First-principles data

Task: estimate the r²SCAN result for Zn2Au3Li3 in No. 71.
Answer: electric field gradient (EFG) Vzz at zinc nuclei -1.51 ×10²¹ V/m², EFG asymmetry parameter η at the Zn site 0.82, magnitude of e²qQ/h at the Zn site 4.45 MHz and highest NQR transition frequency for Zn 1.21 MHz

Task: estimate the r2SCAN+rVV10 result for CeLa3Cs4S8 in No. 166.
Answer: electric field gradient (EFG) Vzz at lanthanum nuclei 6.69 ×10²¹ V/m², EFG asymmetry parameter η at the La site 0.07, magnitude of e²qQ/h at the La site 33.3 MHz and highest NQR transition frequency for La 7.14 MHz

Q: What does r²SCAN give for RuMnY2Si2 in No. 115?
A: The electric field gradient (EFG) Vzz at ruthenium nuclei is -1.96 ×10²¹ V/m², the EFG asymmetry parameter η at the Ru site is 0.00, the magnitude of e²qQ/h at the Ru site is 21.8 MHz, the highest NQR transition frequency for Ru is 6.55 MHz, the electric field gradient (EFG) Vzz at silicon nuclei is 0.23 ×10²¹ V/m² and the EFG asymmetry parameter η at the Si site is 0.46.

Task: estimate the r²SCAN result for Ir2RhLa5 in No. 63.
Answer: electric field gradient (EFG) Vzz at rhodium nuclei 0.81 ×10²¹ V/m²

Task: estimate the r²SCAN result for PdNi4Y2As3 in No. 115.
Answer: electric field gradient (EFG) Vzz at yttrium nuclei -1.35 ×10²¹ V/m² and EFG asymmetry parameter η at the Y site 0.12

Task: estimate the r²SCAN result for Mn2Pd8Si in Immm.
Answer: electric field gradient (EFG) Vzz at manganese nuclei -0.79 ×10²¹ V/m², EFG asymmetry parameter η at the Mn site 0.31, magnitude of e²qQ/h at the Mn site 6.34 MHz, highest NQR transition frequency for Mn 1.87 MHz, electric field gradient (EFG) Vzz at silicon nuclei 4.15 ×10²¹ V/m² and EFG asymmetry parameter η at the Si site 0.26

Task: estimate the r²SCAN result for LaCoSn3 in I4mm.
Answer: electric field gradient (EFG) Vzz at lanthanum nuclei -0.43 ×10²¹ V/m², EFG asymmetry parameter η at the La site 0.00, magnitude of e²qQ/h at the La site 2.16 MHz, highest NQR transition frequency for La 0.463 MHz, electric field gradient (EFG) Vzz at cobalt nuclei -2.97 ×10²¹ V/m² and EFG asymmetry parameter η at the Co site 0.00

Task: estimate the r²SCAN result for Pt5YSi2 in No. 71.
Answer: electric field gradient (EFG) Vzz at yttrium nuclei 5.86 ×10²¹ V/m², EFG asymmetry parameter η at the Y site 0.31, electric field gradient (EFG) Vzz at silicon nuclei 3.71 ×10²¹ V/m² and EFG asymmetry parameter η at the Si site 0.31

Q: What does r²SCAN give for Ti2PdCu3 in C2/c?
A: The electric field gradient (EFG) Vzz at titanium nuclei is 2.16 ×10²¹ V/m², the EFG asymmetry parameter η at the Ti site is 0.28, the magnitude of e²qQ/h at the Ti site is 12.9 MHz, the highest NQR transition frequency for Ti is 2.74 MHz, the electric field gradient (EFG) Vzz at palladium nuclei is 5.48 ×10²¹ V/m² and the EFG asymmetry parameter η at the Pd site is 0.09.

Task: estimate the r²SCAN result for Al6Ga2Mg in No. 12.
Answer: electric field gradient (EFG) Vzz at magnesium nuclei -0.49 ×10²¹ V/m², EFG asymmetry parameter η at the Mg site 0.06, magnitude of e²qQ/h at the Mg site 2.35 MHz, highest NQR transition frequency for Mg 0.706 MHz, electric field gradient (EFG) Vzz at gallium nuclei 2.24 ×10²¹ V/m² and EFG asymmetry parameter η at the Ga site 0.04

Task: estimate the r2SCAN+rVV10 result for LuCsP2Se7 in No. 5.
Answer: electric field gradient (EFG) Vzz at cesium nuclei 5.10 ×10²¹ V/m², EFG asymmetry parameter η at the Cs site 0.70, magnitude of e²qQ/h at the Cs site 0.423 MHz, highest NQR transition frequency for Cs 0.086 MHz, electric field gradient (EFG) Vzz at lutetium nuclei 4.72 ×10²¹ V/m² and EFG asymmetry parameter η at the Lu site 0.93

Q: What does r²SCAN give for FeNi14Zn in Amm2?
A: The electric field gradient (EFG) Vzz at iron nuclei is 1.75 ×10²¹ V/m², the EFG asymmetry parameter η at the Fe site is 0.42, the electric field gradient (EFG) Vzz at zinc nuclei is 0.41 ×10²¹ V/m², the EFG asymmetry parameter η at the Zn site is 0.25, the magnitude of e²qQ/h at the Zn site is 1.22 MHz and the highest NQR transition frequency for Zn is 0.362 MHz.

Q: What does r²SCAN give for Rh4Sc5Si6 in No. 71?
A: The electric field gradient (EFG) Vzz at rhodium nuclei is -4.99 ×10²¹ V/m² and the EFG asymmetry parameter η at the Rh site is 0.87.

Q: What does r²SCAN give for RhScLa2O6 in No. 14?
A: The electric field gradient (EFG) Vzz at lanthanum nuclei is -11.5 ×10²¹ V/m², the EFG asymmetry parameter η at the La site is 0.31, the magnitude of e²qQ/h at the La site is 57.5 MHz, the highest NQR transition frequency for La is 12.2 MHz, the electric field gradient (EFG) Vzz at scandium nuclei is -0.32 ×10²¹ V/m² and the EFG asymmetry parameter η at the Sc site is 0.63.

Task: estimate the r²SCAN result for Co2Ba2As2N in No. 2.
Answer: electric field gradient (EFG) Vzz at barium nuclei 3.60 ×10²¹ V/m², EFG asymmetry parameter η at the Ba site 0.93, magnitude of e²qQ/h at the Ba site 20.5 MHz, highest NQR transition frequency for Ba 11.7 MHz, electric field gradient (EFG) Vzz at cobalt nuclei 4.58 ×10²¹ V/m² and EFG asymmetry parameter η at the Co site 0.29

Task: estimate the r²SCAN result for InAg2La2 in No. 127.
Answer: electric field gradient (EFG) Vzz at indium nuclei 7.29 ×10²¹ V/m², EFG asymmetry parameter η at the In site 0.00, magnitude of e²qQ/h at the In site 136 MHz and highest NQR transition frequency for In 22.7 MHz

Q: What does r²SCAN give for Al4Ga3ZnSr2 in No. 115?
A: The electric field gradient (EFG) Vzz at strontium nuclei is 1.94 ×10²¹ V/m², the EFG asymmetry parameter η at the Sr site is 0.64, the magnitude of e²qQ/h at the Sr site is 14.3 MHz, the highest NQR transition frequency for Sr is 2.30 MHz, the electric field gradient (EFG) Vzz at zinc nuclei is -5.30 ×10²¹ V/m² and the EFG asymmetry parameter η at the Zn site is 0.00.

Q: What does r²SCAN give for In3Nb2Y4C3 in No. 15?
A: The electric field gradient (EFG) Vzz at niobium nuclei is 7.10 ×10²¹ V/m², the EFG asymmetry parameter η at the Nb site is 0.38, the magnitude of e²qQ/h at the Nb site is 54.9 MHz and the highest NQR transition frequency for Nb is 9.05 MHz.

Q: What does r2SCAN+rVV10 give for Pb3Se2I2 in No. 12?
A: The electric field gradient (EFG) Vzz at selenium nuclei is -5.52 ×10²¹ V/m², the EFG asymmetry parameter η at the Se site is 0.42, the electric field gradient (EFG) Vzz at iodine nuclei is 13.4 ×10²¹ V/m², the EFG asymmetry parameter η at the I site is 0.72, the magnitude of e²qQ/h at the I site is 222 MHz and the highest NQR transition frequency for I is 61.5 MHz.

Q: What does r²SCAN give for AuCd2Na3O6 in No. 12?
A: The electric field gradient (EFG) Vzz at cadmium nuclei is 7.76 ×10²¹ V/m² and the EFG asymmetry parameter η at the Cd site is 0.26.

Task: estimate the r²SCAN result for Au2PdIrBa6 in No. 146.
Answer: electric field gradient (EFG) Vzz at palladium nuclei -0.45 ×10²¹ V/m², EFG asymmetry parameter η at the Pd site 0.00, magnitude of e²qQ/h at the Pd site 7.25 MHz and highest NQR transition frequency for Pd 2.18 MHz

Q: What does r²SCAN give for Pd2IrY5 in No. 55?
A: The electric field gradient (EFG) Vzz at palladium nuclei is -1.70 ×10²¹ V/m², the EFG asymmetry parameter η at the Pd site is 0.33, the magnitude of e²qQ/h at the Pd site is 27.1 MHz and the highest NQR transition frequency for Pd is 7.97 MHz.

Task: estimate the r²SCAN result for ZnLa2P4 in No. 115.
Answer: electric field gradient (EFG) Vzz at lanthanum nuclei -6.07 ×10²¹ V/m², EFG asymmetry parameter η at the La site 0.36, magnitude of e²qQ/h at the La site 30.2 MHz, highest NQR transition frequency for La 6.39 MHz, electric field gradient (EFG) Vzz at zinc nuclei -0.62 ×10²¹ V/m² and EFG asymmetry parameter η at the Zn site 0.00

Q: What does r2SCAN+U give for MnMg2F6 in No. 162?
A: The electric field gradient (EFG) Vzz at magnesium nuclei is 0.53 ×10²¹ V/m², the EFG asymmetry parameter η at the Mg site is 0.00, the magnitude of e²qQ/h at the Mg site is 2.56 MHz, the highest NQR transition frequency for Mg is 0.767 MHz, the electric field gradient (EFG) Vzz at manganese nuclei is 0.25 ×10²¹ V/m² and the EFG asymmetry parameter η at the Mn site is 0.00.

Task: estimate the r2SCAN+rVV10 result for alpha-O2AuF6.
Answer: electric field gradient (EFG) Vzz at oxygen nuclei -16.9 ×10²¹ V/m², EFG asymmetry parameter η at the O site 0.37, magnitude of e²qQ/h at the O site 10.4 MHz and highest NQR transition frequency for O 3.05 MHz

Task: estimate the r2SCAN+rVV10 result for PbCs2Br2F2 in No. 139.
Answer: electric field gradient (EFG) Vzz at bromine nuclei 9.97 ×10²¹ V/m², EFG asymmetry parameter η at the Br site 0.00, magnitude of e²qQ/h at the Br site 74.4 MHz, highest NQR transition frequency for Br 37.2 MHz, electric field gradient (EFG) Vzz at fluorine nuclei 5.13 ×10²¹ V/m² and EFG asymmetry parameter η at the F site 0.18

Q: What does r²SCAN give for RbCeCu2P2 in P-3m1?
A: The electric field gradient (EFG) Vzz at rubidium nuclei is -8.38 ×10²¹ V/m², the EFG asymmetry parameter η at the Rb site is 0.00, the magnitude of e²qQ/h at the Rb site is 27.1 MHz, the highest NQR transition frequency for Rb is 13.5 MHz, the electric field gradient (EFG) Vzz at copper nuclei is 10.4 ×10²¹ V/m² and the EFG asymmetry parameter η at the Cu site is 0.00.

Q: What does r²SCAN give for ZrRuSn in P4/nmm?
A: The electric field gradient (EFG) Vzz at zirconium nuclei is -1.90 ×10²¹ V/m², the EFG asymmetry parameter η at the Zr site is 0.00, the magnitude of e²qQ/h at the Zr site is 8.07 MHz, the highest NQR transition frequency for Zr is 2.42 MHz, the electric field gradient (EFG) Vzz at ruthenium nuclei is -4.76 ×10²¹ V/m² and the EFG asymmetry parameter η at the Ru site is 0.00.

Task: estimate the r²SCAN result for SrHfPt2 in P4/mmm.
Answer: electric field gradient (EFG) Vzz at strontium nuclei -9.25 ×10²¹ V/m², EFG asymmetry parameter η at the Sr site 0.00, magnitude of e²qQ/h at the Sr site 68.2 MHz, highest NQR transition frequency for Sr 11.4 MHz and EFG asymmetry parameter η at the Hf site 0.00

Task: estimate the r2SCAN+rVV10 result for C20H18Br2O4 in No. 2.
Answer: electric field gradient (EFG) Vzz at bromine nuclei 72.2 ×10²¹ V/m², EFG asymmetry parameter η at the Br site 0.03, magnitude of e²qQ/h at the Br site 539 MHz and highest NQR transition frequency for Br 269 MHz

Q: What does r2SCAN+rVV10 give for Na3LiU2Se6 in C2/m?
A: The electric field gradient (EFG) Vzz at lithium nuclei is 0.02 ×10²¹ V/m².

Task: estimate the r²SCAN result for In3AgBa2Ge4 in No. 115.
Answer: electric field gradient (EFG) Vzz at barium nuclei -2.16 ×10²¹ V/m², EFG asymmetry parameter η at the Ba site 0.44, magnitude of e²qQ/h at the Ba site 12.3 MHz, highest NQR transition frequency for Ba 6.35 MHz, electric field gradient (EFG) Vzz at silver nuclei -1.60 ×10²¹ V/m² and EFG asymmetry parameter η at the Ag site 0.00